{"compound": "junction between Al0.4375Ga0.5625As and Zn0.125Mg0.875S0.5625Se0.4375, strained to In0.6875Al0.3125P (110)", "method": "HSE06+SOC", "remark": "this method failed a lab check: barrier for electrons", "conduction-band edge of the second layer above that of the first layer [eV]": 0.158}
{"compound": "La2Pd3GaAs4", "space_group": "P-4m2", "method": "DFT-r2SCAN", "EFG V_zz (La) [×10²¹ V/m²]": 1.27, "η of the EFG at La": 0.53, "La quadrupolar coupling constant C_Q (absolute value) [MHz]": 6.32, "maximum lanthanum nuclear quadrupole resonance (NQR) frequency [MHz]": 1.31, "EFG V_zz (Ga) [×10²¹ V/m²]": -6.58, "η of the EFG at Ga": 0.00}
{"compound": "TaGe2", "space_group": "P4/nmm", "experiment": "TaGe2 (C40, P6222): band gap 0 eV (a metal, no gap)", "method": "vdW-DF3-opt2", "computed VBM–CBM gap [eV]": 0.00}
{"compound": "Rh3Zn2Sn", "space_group": "P-3m1, No. 164", "method": "DFT-r2SCAN", "lightness in the CIE L*a*b* color space": 77, "CIELAB a*": -3, "color parameter b*": 4, "chroma (C*_ab)": 5}
{"compound": "C10H8Cl3NOS", "space_group": "P-1, No. 2", "method": "r2SCAN+SOC", "bandgap (r2SCAN, SOC included) [eV]": 3.42}
{"compound": "Sc2Co2Si", "space_group": "C2/c", "method": "DFT-r2SCAN", "heat of formation [eV per atom]": -0.51}
{"compound": "SmMnB4", "space_group": "Pbam, No. 55", "method": "DFT-r2SCAN", "modulus of rigidity (G) [GPa]": 181, "modulus of elasticity [GPa]": 405}
{"compound": "LiSr2SiO4F", "space_group": "P21/m", "system": "at 300 K", "method": "DFT-r2SCAN", "a-axis lattice thermal conductivity [W m⁻¹ K⁻¹]": 1.2, "LTC along the b-axis [W m⁻¹ K⁻¹]": 1.6, "phonon thermal conductivity parallel to c [W m⁻¹ K⁻¹]": 1.4}
{"compound": "Ba2H3I", "space_group": "P-3m1", "method": "DFT-HSE06", "computed minimum direct band gap [eV]": 3.581}
{"compound": "Tl2FeSe2", "space_group": "Ibam, No. 72", "method": "DFT-HSE06", "remark": "not the ground state", "maximum spin magnetic moment on a single atom [Bohr magnetons]": 3.522}
{"compound": "NaBaBSe3", "space_group": "C2/m, No. 12", "method": "r2SCAN+rVV10", "E above hull [meV atom⁻¹]": 0.0, "cohesive energy of the solid [eV per atom]": 4.22, "theoretical density [g/cm³]": 4.37}
{"compound": "ordered CdGeAs0.5P1.5", "space_group": "C2, No. 5", "system": "for T = 300 K", "method": "DFT-r2SCAN", "intragranular κ_lat along the a axis (grain size 100 nm) [W m⁻¹ K⁻¹]": 3.4, "grain-interior phonon thermal conductivity parallel to b at 100 nm grain size [W m⁻¹ K⁻¹]": 3.7, "lattice contribution to the thermal conductivity along c within one grain of size 100 nm [W m⁻¹ K⁻¹]": 3.8}
{"compound": "Ti3V2Ge3 (10-10)", "space_group": "P63/mcm, No. 193", "method": "DFT-r2SCAN", "work function φ [eV]": 4.88}
{"compound": "Ti3VTe8", "space_group": "R-3m", "method": "r2SCAN+SOC", "local orbital moment on V for spin quantisation along the c axis [Bohr magnetons]": -0.046}
{"compound": "Y3Au (011)", "space_group": "Pnma, No. 62", "method": "DFT-r2SCAN", "work function φ [eV]": 3.25}
{"compound": "Ba2Ir2ZnSn3", "space_group": "Cm", "method": "DFT-r2SCAN", "PDOS(E_F) of barium 5d orbitals per eV per atom of Ba": 0.40, "PDOS(E_F) of iridium 5d orbitals per eV per atom of Ir": 0.45, "PDOS(E_F) of zinc 3d orbitals per eV per atom of Zn": 0.013, "PDOS(E_F) of tin 5s orbitals per eV per atom of Sn": 0.034, "PDOS(E_F) of tin 5p orbitals per eV per atom of Sn": 0.38}